First-principles data

Within DFT-r2SCAN, YCu3(OH)6Cl3 (P-3m1) is found to have a bulk modulus divided by modulus of rigidity of 2.28, a vl of 5.34 km/s, a shear-wave speed cs of 2.81 km/s, a Debye sound velocity vD of 3.14 km/s, a θD of 412 K and a κ_min of 1.2 W m-1 K-1.

Gd2Hf2O7 (No. 12) was studied in DFT-r2SCAN, where its bulk modulus divided by modulus of rigidity equals 3.65, its vl equals 4.63 km/s, its shear-wave speed cs equals 2.07 km/s, its Debye sound velocity vD equals 2.34 km/s, its θD equals 273 K and its κ_min equals 0.75 W m-1 K-1.

Within DFT-r2SCAN, PtCu5Au2 (I4/mmm) (remark: metallic, and in good metals electrons carry most of the heat) is found to have a bulk modulus divided by modulus of rigidity of 3.32, a vl of 4.17 km/s, a shear-wave speed cs of 1.93 km/s, a Debye sound velocity vD of 2.17 km/s, a θD of 272 K and a κ_min of 0.79 W m-1 K-1.

CaPd3P2 (No. 12) was studied in DFT-r2SCAN (remark: metallic, and in good metals electrons carry most of the heat), where its bulk modulus divided by modulus of rigidity equals 2.73, its vl equals 5.07 km/s, its shear-wave speed cs equals 2.52 km/s, its Debye sound velocity vD equals 2.82 km/s, its θD equals 330 K and its κ_min equals 0.86 W m-1 K-1.